Calculated properties

## K$_{2}$FeMo$_{2}$O$_{8}$·2H$_{2}$O (No. 2)
r2SCAN+U results
site moments (Fe): 3.47 μB

## Be$_{2}$Zn$_{3}$S$_{2}$Se$_{3}$ (No. 160)
PET-OMat-S (machine-learned potential) results
energy of formation: -0.76 eV per atom

## Ge (No. 227), N$_{i}$ migration, diamond-cubic, q=+1
DFT-r2SCAN results
remark: The final single points moved r2SCAN's barrier by -0.13 eV, so it depends on the k-points, or on which electronic state a run finds
migration barrier (in all three dimensions): 0.58 eV

## ZrTi$_{2}$N (No. 65)
DFT-r2SCAN results
bulk modulus: 148 GPa

## Ho2Cr2C3 (C2/m), (001) surface
DFT-r2SCAN results
surface energy: 1.60 J/m²

## non-crystalline InGaO$_{3}$
r2SCAN+rVV10 results
remark: a learned potential made the glass
harmonic heat capacity (100 K): 0.182 J/(g K)
harmonic heat capacity (150 K): 0.265 J/(g K)
harmonic heat capacity (200 K): 0.329 J/(g K)
harmonic heat capacity (250 K): 0.376 J/(g K)
harmonic heat capacity (300 K): 0.411 J/(g K)
harmonic heat capacity (400 K): 0.456 J/(g K)

## Ga3PTe3 (Cm)
DFT-HSE06 results
theoretical band gap: 0.44 eV

## Li$_{2}$CuBr$_{2}$Cl (No. 36)
DFT-r2SCAN results
quadrupole coupling size (Cu): 4.21 MHz
highest NQR line (Cu): 2.15 MHz
field gradient Vzz (Br): 8.78 ×10²¹ V/m²
field gradient's asymmetry (Br): 0.04
quadrupole coupling size (Br): 65.6 MHz
highest NQR line (Br): 32.8 MHz

## Ni$_{2}$Rh (No. 71)
DFT-r2SCAN results
nearest neighbours (Ni–Rh): 2.54 Å

## CuGe$_{2}$P$_{3}$ (No. 9)
HSE06 with spin–orbit coupling results
undoped conductivity over relaxation time (300 K): 6.3e-06 ×10¹⁸ per Ω m s
undoped conductivity over relaxation time (600 K): 0.0097 ×10¹⁸ per Ω m s
undoped conductivity over relaxation time (900 K): 0.15 ×10¹⁸ per Ω m s

## CdZn$_{3}$Se$_{4}$ (No. 215)
DFT-r2SCAN results
volume: 24.1 Å³ per atom

## MnNiPt$_{6}$ (No. 123)
DFT-r2SCAN results
plasma frequency: 4.49 eV
rms Fermi velocity: 3.55 ×10⁵ m/s
resistivity times mean free path: 9.59 ×10⁻¹⁶ Ω m²
lowest plasma frequency: 4.23 eV
highest plasma frequency: 4.61 eV
resistivity times mean free path along best axis: 9.19 ×10⁻¹⁶ Ω m²